At the PBEsol+SOC level, PtCo$_3$Al [Imm2] (remark: another spin order may be lower) shows a net magnetic moment of 4.40 μB per formula unit.
According to GGA-PBEsol, Sc$_7$MoN$_8$ [Cmmm] has a total spin moment of 0.00 μB/formula unit.
According to r2SCAN+U, Li$_3$FeSiO$_5$ [Pna2$_1$] has a total magnetic moment of 0.00 μB/formula unit.
According to r2SCAN+rVV10, Mg$_3$Te$_2$I$_2$ [P-3m1] has a magnetic moment of 0.00 μB per formula unit.
According to DFT-LDA, NiCu [P3m1] has a magnetic moment per formula unit of 0.37 μB.
According to r2SCAN meta-GGA, InAlSe$_2$ [P-6m2] has a total spin moment of 0.00 μB per formula unit.
According to r2SCAN meta-GGA, LiRhF$_4$ [P2$_1$/c] has a magnetic moment of 0.00 μB per formula unit.
At the r2SCAN meta-GGA level, PaIrGe [Pnma] shows a total spin moment per formula unit of 0.00 μB.
According to PBEsol+SOC, Ti$_3$Cu$_4$ [I4/mmm] has a magnetic moment of 0.39 μB/formula unit.
At the DFT-LDA level, Fe$_3$MnPtNi [P4mm] (remark: doubtful; another spin order may be lower) shows a total spin moment of 6.07 μB per formula unit.
At the r2SCAN meta-GGA level, DyNbO4 [I41/a] (remark: 4f moments left out) shows a total spin moment per formula unit of 0.00 μB.
According to r2SCAN meta-GGA, V$_2$Sb [I4/mmm] has a magnetic moment per formula unit of 0.00 μB.
At the r2SCAN meta-GGA level, Li3PaU2S6 [C2/m] shows a net moment of 0.00 μB/formula unit.
According to r2SCAN meta-GGA, Hf$_2$Ni$_2$Bi [P4/mbm] has a net magnetisation of 0.00 μB per formula unit.
According to r2SCAN meta-GGA, Li$_2$MoO$_4$ [I-42m] has a total spin moment of 0.00 μB/formula unit.
According to r2SCAN+U, Ti$_2$O$_3$ [C2/c] (remark: the magnetic order is undecided) has a total magnetization per formula unit of 0.00 μ_B.
At the HSEsol level, Bi$_8$Al$_{16}$Se$_{31}$S [P1] shows a magnetic moment of 0.00 μB per formula unit.
At the r2SCAN+rVV10 level, TlCuScBr$_6$ [C2] shows a total spin moment of 0.00 μB per formula unit.
According to GGA-PBEsol, TiNbCo$_6$ [P-6m2] (remark: doubtful; another spin order may be lower) has a total spin moment of 4.43 μB/formula unit.
According to r2SCAN meta-GGA, Cs$_2$HfTa$_3$O$_9$F$_3$ [P-43m] has a magnetic moment per formula unit of 0.00 μB.
At the r2SCAN meta-GGA level, PbSiF$_6$ [R-3] shows a magnetic moment of 0.00 μB/formula unit.
At the r2SCAN meta-GGA level, Ti$_3$Hg$_3$B$_4$ [P-3m1] shows a net magnetisation of 0.00 μB per formula unit.
According to r2SCAN+U, Fe2Mo3O12 [P21/c] has a total magnetic moment of 0.00 μB/formula unit.
According to HSE06 hybrid DFT, NaNiO$_2$ [P2$_1$/c] (remark: other calculations of this phase find no net moment) has a magnetic moment of 1.0 μB per formula unit.